1. glassy Al24.4Ta9Si2.5O64.1: DFT (r2SCAN) (remark: a learned potential made the glass) per-atom formation energy -3.047 eV/atom